compound & space group & case & functional & remark & E_vac − EF [eV] \\
\hline
Mn₂SSe₂ & - & 2D sheet, bilayer, 0° twist, Se atop Se & DFT-r2SCAN & - & 5.65 \\
Hf₅Ge₃ (101̄0) & P6₃/mcm & - & DFT-r2SCAN & - & 4.39 \\
Pt2Se3 & R-3m & (0001) surface, ending in Se over Pt, Se and Se & r2SCAN+rVV10 & - & 5.18 \\
AuGa2 & Fm-3m & (111) surface, 3.5 Å film & DFT-PBEsol & doubtful & 4.24 \\
Ti₂Ni₂Ir₂ZnAl (001) & P4̄m2 & half a plane of TiZn termination above NiIr & DFT-r2SCAN & - & 3.58 \\
V5Mo2 & - & (100) film, about 9 Å thick ({332} on the underlying cubic axes), with Ta for the outermost V & DFT (LDA) & - & 3.88 \\
MgB12 & Fm-3m & (110) surface & DFT-r2SCAN & - & 4.68 \\
Au₄Cu₅Zn & - & (100)-oriented slab, ca. 13 Å thick, in the ordered crystal's own setting & DFT-r2SCAN & - & 4.67 \\
SrNi₂Sb₂ (101) & I4/mmm & half a plane of Sr termination above Ni & DFT-r2SCAN & - & 2.65 \\
Hf4C2AsSe & P-6m2 & (11-20) surface, 8.5 Å film & r2SCAN+SOC & - & 3.76 \\
V₃Ir (110) & Fm3̄m & t_film = 6.3 Å & r2SCAN+rVV10 & - & 4.82 \\
Mn3Al5 & I4/mmm & (101) surface, ending in Al over Mn, Al and Mn & DFT-r2SCAN & - & 4.58 \\
Nb2B3 & Cmcm & (010) surface & DFT-r2SCAN & - & 4.02 \\
Hf₂Ni₄ZnGa & - & (101̄0)-oriented slab, thickness ≈ 10 Å, Pt substituted for the outermost Ni & DFT (LDA) & - & 4.22 \\
MnFe₆Al₅ & - & (010)-oriented slab, film thickness ~12 Å, {110}-oriented with respect to the parent cubic axes, Sn in place of the outermost Al & DFT-r2SCAN & doubtful & 4.21 \\
BaCa₂Mg₉ (011̄2) & R3̄m & 3 Mg termination above Ca & DFT-r2SCAN & - & 3.38 \\